First-principles data

Task: estimate the DFT (r2SCAN) result for Fe₃Al (space group R3̄m, no. 166).
Answer: absorption cross section per particle volume (C_abs/V) for a small sphere immersed in water, 400 to 700 nm 18 μm²/μm³ and absorption cross section per particle volume (C_abs/V) for a small sphere immersed in water, 700 to 1350 nm 4.6 μm²/μm³

Task: estimate the hybrid DFT (HSE06) result for ordered Mg₀.₅Zn₀.₅S (space group R3̄m, no. 166).
Answer: calculated smallest valence-to-conduction band gap at the same k-point 3.348 eV